Computed values

| Compound | Symmetry | Method | Result |
|---|---|---|---|
| K6AgAuO2 | P-6m2 | SevenNet-0 (machine-learned potential) | unit cell volume 332.0 Å³; number of formula units Z 1; volume per atom 33.20 Å³ |
| Mn4NF5 | P-1 | r²SCAN+U | cell volume 266.6 Å³; number of formula units Z 2 |
| Hg2CdTe2S | I-4m2 | r²SCAN+rVV10 | volume of the conventional unit cell 377.4 Å³; number of atoms in the cell 12 |
| Ni7PdIn4 | P-6m2 | DFT-r2SCAN | cell volume V 170.1 Å³; number of formula units Z 1 |
| Ti2FeGa8 | P4/mmm | DFT-r2SCAN | unit cell volume 168.0 Å³; number of atoms in the cell 11; volume per atom 15.27 Å³ |
| CsCdAs | P4/nmm | HSEsol | volume of the conventional unit cell 184.0 Å³; number of atoms in the cell 6 |
| W2Ir6SiGe3 | I4mm | DFT-PBEsol | conventional cell volume (24 atoms) 341.8 Å³ |
| BaSrO2 | P-3m1 | DFT-PBEsol | unit cell volume 145.4 Å³; number of formula units Z 2 |